DFT results

Calculations on Ca5MnS6 in #12 (calculated at 300 K) with r²SCAN yield a median mean free path of heat-carrying phonons of 12 nm, a κ-weighted median phonon speed of 3.2 km s⁻¹ and a τ_median of heat-conducting phonons of 4.4 ps.
With r²SCAN, we obtain for the (100) surface of AgBF4 in Pnma (ending in F over 2 F (out of 3 F), B, F (out of 3 F), Ag and F) a surface energy of 0.4 J m-2.
With RPA+ on r2SCAN's orbitals, we obtain for interstitial Sn (Sn_i) diffusion in CdTe (+2 charge state) (remark: this method missed its lab check) a migration barrier in all three dimensions of 0.81 eV.
With r2SCAN + SOC, we obtain for Co2FeNNi in #123 a m_orb(Ni) for M ∥ a of 0.057 μB and a m_orb(N) for M ∥ a of 0.002 μB.
With HSE06+BSE, we obtain for Hf3N2O3 in Cmcm a binding energy of the lowest Q = 0 exciton of 0.471 eV, an energy of the lowest optically active exciton of 4.246 eV and a refractive index at λ = 589 nm from the Bethe–Salpeter equation of 2.298.
Calculations on a NaO(10-10)/LiZnN(110) junction with r2SCAN+rVV10 with HSE06 band edges yield a valence band step from the substrate to the film of -1.82 eV and a conduction band step from the substrate to the film of 0.26 eV.
With r2SCAN+U, we obtain for CrMg2O11V3 in #2 a hull distance of 3 meV per atom and a mass per unit volume of 3.48 g/cc.
Calculations on ScMn2Al10 in Cmcm with r²SCAN yield a magnitude of C_Q(Mn) of 9.51 MHz and a frequency of the uppermost Mn NQR line of 2.54 MHz.
Calculations on CeGe3Ir in #107 with PBEsol yield a net spin moment of 0.1 μ_B/atom.
With PBEsol, we obtain for AlIn5P6 in #6 a volume per atom of 24 Å3/atom.
With r2SCAN + SOC, we obtain for CrPt2Ta in #123 an orbital magnetic moment of tantalum with spins along c of -0.070 μB, an orbital magnetic moment of chromium with spins along c of -0.017 μB and a m_orb(Pt) for M ∥ a of 0.004 μB.
With r2SCAN+rVV10, we obtain for Pa2Se7Sn2 in #44 a theoretical bandgap of 0.5 eV.